DFT results

| Compound | Space group | Case | Functional | Remark | Result |
|---|---|---|---|---|---|
| hexagonal MoW₄NbC₆ | P6̄m2, #187 | - | rMS-RPBEl | - | electronic density of states near the Fermi level (within about 0.4 eV) 0.271 states/eV per atom |
| monoclinic Zn₅Au₂Ir | C2/m, #12 | neutral Au-site vacancy, 32-atom cell | HSE06 | - | electronic density of states near the Fermi level (within about 0.4 eV) 0.239 states/eV per atom |
| L12 Tl₃Y | - | - | PBEsol+U | - | electronic density of states near the Fermi level (within about 0.4 eV) 0.514 states/eV per atom |
| monoclinic Co₂Sc₅ | C2/c, #15 | - | HSE06 | - | electronic density of states near the Fermi level (within about 0.4 eV) 0.793 states/eV per atom |
| orthorhombic Sn₃AlZn₄Sr₂ | C222, #21 | - | HSE06 | - | electronic density of states near the Fermi level (within about 0.4 eV) 0.197 states/eV per atom |
| trigonal Ga₂MnV₃C₂ | P3̄m1, #164 | P-3m1 order with 17% unlike pairs | WC | - | electronic density of states near the Fermi level (within about 0.4 eV) 0.568 states/eV per atom; electron spin polarization in an energy window around E_F 1.22 %; maximum site-projected spin moment 2.447 μB |
| tetragonal AuAgPt₂Zr₈ | I4/mmm, #139 | - | r²SCAN+SOC | - | electronic density of states near the Fermi level (within about 0.4 eV) 0.597 states/eV per atom |
| tetragonal Pt₇Mn | I4/mmm, #139 | - | PBEsol | - | electronic density of states near the Fermi level (within about 0.4 eV) 1.084 states/eV per atom; maximum site-projected spin moment 3.918 μB |
| tetragonal ZnSc₄ | I4/mmm, #139 | - | vdW-DF-cx | - | electronic density of states near the Fermi level (within about 0.4 eV) 1.501 states/eV per atom |
| monoclinic Al₃Hf₆CN₂ | C2/m, #12 | - | r2SCAN | - | electronic density of states near the Fermi level (within about 0.4 eV) 0.291 states/eV per atom; largest normal-mode wavenumber at the simulation cell's Brillouin-zone center 637.3 cm^-1 |
| tetragonal CrTi₂Zr₂N₅ | I4mm, #107 | neutral Ti-site vacancy (site 1 of 2), 50-atom cell | PBEsol | not the ground state | electronic density of states near the Fermi level (within about 0.4 eV) 0.357 states/eV per atom; electron spin polarization in an energy window around E_F 5.92 %; maximum site-projected spin moment 2.225 μB |
| trigonal Si₆C₅Sn | P3m1, #156 | at 1.5 GPa | HSE06 | - | electronic density of states near the Fermi level (within about 0.4 eV) 0.176 states/eV per atom |
| tetragonal Ir₂Ta₂La | I4/mmm, #139 | - | OFR2 | - | electronic density of states near the Fermi level (within about 0.4 eV) 0.610 states/eV per atom |
| tetragonal Al₅ZnS₈ | I4̄m2, #119 | - | BEEF-vdW | - | electronic density of states near the Fermi level (within about 0.4 eV) 0.174 states/eV per atom |
| rhombohedral Au₂Cr₃V₃ | R3̄, #148 | 2 + 2 superlattice | OFR2 | - | electronic density of states near the Fermi level (within about 0.4 eV) 1.284 states/eV per atom |
| orthorhombic Ag₃Sr | Pnma, #62 | - | LDA | - | electronic density of states near the Fermi level (within about 0.4 eV) 0.389 states/eV per atom; energy relative to the R3̄m phase -52.53 meV atom⁻¹ |